We ran r2SCAN on MgMn₂Au₄Al in P4/mmm and found that its ρλ product along the least favorable axis is 25.1 ×10⁻¹⁶ Ω m².

We ran r2SCAN on Mg₈NiAg₂ in C2/m and found that its ρλ product along the least favorable axis is 16.0 ×10⁻¹⁶ Ω m².

When Ca₃Rh₄Ge₄ in Immm is calculated with r2SCAN, the ρλ product along the least favorable axis is 40.2 ×10⁻¹⁶ Ω m².

When Sr₃AgAl₃ in C2/m is calculated with r2SCAN, the ρλ product along the least favorable axis is 47.4 ×10⁻¹⁶ Ω m².

We ran r2SCAN on Cr₂Te₃ in P3̄1c and found that its ρλ product along the least favorable axis is 74.7 ×10⁻¹⁶ Ω m² and its transport spin polarisation is 54 %.

We ran r2SCAN on Sc2Ni6P5 in I4/mmm and found that its ρλ product along the least favorable axis is 19.0 ×10⁻¹⁶ Ω m².

We ran r2SCAN on MgRhAl₅ in P4/mmm and found that its ρλ product along the least favorable axis is 15.3 ×10⁻¹⁶ Ω m².

We ran r2SCAN+rVV10 on MgZrSb₂ in P3̄m1 and found that its ρλ product along the least favorable axis is 55.8 ×10⁻¹⁶ Ω m².

We ran r2SCAN on Ba₂Pd₆Bi in C2/m and found that its ρλ product along the least favorable axis is 26.4 ×10⁻¹⁶ Ω m².

We ran r2SCAN on Fe₂Ni₉Ir in P4/mmm and found that its ρλ product along the least favorable axis is 10.9 ×10⁻¹⁶ Ω m² and its transport spin polarisation is 67 %.

When La₂Rh₂CuGe₃ in Amm2 is calculated with r2SCAN, the ρλ product along the least favorable axis is 23.7 ×10⁻¹⁶ Ω m².

When Pd3SnO6 in Cmmm is calculated with r2SCAN, the ρλ product along the least favorable axis is 331 ×10⁻¹⁶ Ω m².

When LaY₂Mg₃ in P4/mmm is calculated with r2SCAN, the ρλ product along the least favorable axis is 19.4 ×10⁻¹⁶ Ω m² and the transport spin polarisation is 1 %.

When Cu₂ZnSi in R3̄m is calculated with r2SCAN, the ρλ product along the least favorable axis is 12.7 ×10⁻¹⁶ Ω m².

We ran r2SCAN on BaSrGe3 in Cmmm and found that its ρλ product along the least favorable axis is 293 ×10⁻¹⁶ Ω m².

We ran r2SCAN on TiVMo2 in P4/mmm and found that its ρλ product along the least favorable axis is 5.60 ×10⁻¹⁶ Ω m².

When La₂Pd₃Zn₂ in Cmcm is calculated with r2SCAN, the ρλ product along the least favorable axis is 22.5 ×10⁻¹⁶ Ω m².

We ran r2SCAN on ScMg₃ in P6₃/mmc and found that its ρλ product along the least favorable axis is 12.8 ×10⁻¹⁶ Ω m².

We ran r2SCAN+rVV10 on Ba3Si in Pnma and found that its ρλ product along the least favorable axis is 192 ×10⁻¹⁶ Ω m².

When Sc2CoAuGa4 in Amm2 is calculated with r2SCAN, the ρλ product along the least favorable axis is 31.1 ×10⁻¹⁶ Ω m².

We ran r2SCAN on SrRhAl₃ in P4/nmm and found that its ρλ product along the least favorable axis is 36.3 ×10⁻¹⁶ Ω m².

We ran r2SCAN on Ti₄ZnAlC₂ in P6̄m2 and found that its ρλ product along the least favorable axis is 48.3 ×10⁻¹⁶ Ω m².

When Sr₃In₂Ge in Cmcm is calculated with r2SCAN, the ρλ product along the least favorable axis is 167 ×10⁻¹⁶ Ω m².

When La2IrZn2 in C2/m is calculated with r2SCAN, the ρλ product along the least favorable axis is 27.5 ×10⁻¹⁶ Ω m².